First-principles data

formula & symmetry & case & method & result \\
\hline
cubic HfCoNiZn & #216 & - & DFT-r2SCAN & hull distance 0.0 meV atom⁻¹; crystal binding energy relative to isolated atoms 4.66 eV atom⁻¹; density of states at the Fermi energy 0.37 per eV per atom; Sommerfeld parameter γ from the bare DOS at E$_F$ 3.48 mJ/(mol K²); mass density 11.02 g/cc; energy of formation including the spin-orbit interaction -0.357 eV atom⁻¹ \\
Ca2RhIrGe4 & Amm2 & - & DFT-r2SCAN & hull distance 77 meV atom⁻¹; crystal binding energy relative to isolated atoms 4.67 eV atom⁻¹; density of states at the Fermi energy 0.40 per eV per atom; Sommerfeld parameter γ from the bare DOS at E$_F$ 7.52 mJ/(mol K²); mass density 7.27 g/cc; energy of formation including the spin-orbit interaction -0.634 eV atom⁻¹ \\
rhombohedral K$_4$Y$_3$MnTe$_8$ & #166 & - & r2SCAN+rVV10 & hull distance 53 meV atom⁻¹; crystal binding energy relative to isolated atoms 3.92 eV atom⁻¹; density of states at the Fermi energy 0.23 per eV per atom; Sommerfeld parameter γ from the bare DOS at E$_F$ 8.6 mJ/(mol K²); mass density 4.58 g/cc; energy of formation including the spin-orbit interaction -1.403 eV atom⁻¹ \\
BaNi2Cu & R3m & - & DFT-r2SCAN & hull distance 29 meV atom⁻¹; crystal binding energy relative to isolated atoms 3.80 eV atom⁻¹; density of states at the Fermi energy 0.59 per eV per atom; Sommerfeld parameter γ from the bare DOS at E$_F$ 5.60 mJ/(mol K²); mass density 6.65 g/cc \\
tetragonal Ta$_3$W$_4$Mo & #123 & - & DFT-r2SCAN & hull distance 38 meV atom⁻¹; crystal binding energy relative to isolated atoms 7.77 eV atom⁻¹; density of states at the Fermi energy 0.46 per eV per atom; Sommerfeld parameter γ from the bare DOS at E$_F$ 8.72 mJ/(mol K²); mass density 17.26 g/cc; energy of formation including the spin-orbit interaction -0.099 eV atom⁻¹ \\
tetragonal MoTaO$_4$ & #113 & - & PBEsol+DMFT & γ 9.948 mJ/(mol K²) \\
monoclinic NaCuMnSe$_3$ & #11 & - & DFT-r2SCAN & hull distance 18 meV atom⁻¹; crystal binding energy relative to isolated atoms 3.36 eV atom⁻¹; density of states at the Fermi energy 0.32 per eV per atom; Sommerfeld parameter γ from the bare DOS at E$_F$ 4.56 mJ/(mol K²); mass density 5.03 g/cc \\
orthorhombic V$_3$B$_4$ (010) & #71 & thickness t = 7.5 Å & PBEsol+DMFT & γ 20.510 mJ/(mol K²) \\